Calculated properties

Task: estimate the r2SCAN+rVV10 result for MnSi2 (I4/mmm).
Answer: cell volume 69.42 Å³, number of formula units Z 2 and volume per atom 11.57 Å³

Task: estimate the LDA result for trigonal MgZn$_2$S$_2$Se (P3m1).
Answer: cell volume 123.6 Å³, number of formula units Z 1 and volume per atom 20.59 Å³

Q: What does HISS give for cubic IrCo$_7$ (Fm$\bar{3}$m)?
A: The cell volume is 396.2 Å³ and the number of atoms in the cell is 32.

Q: What does r2SCAN+rVV10 give for orthorhombic AcMg$_2$InSe$_5$ (Cmc2$_1$)?
A: The cell volume is 883.1 Å³ and the number of formula units Z is 4.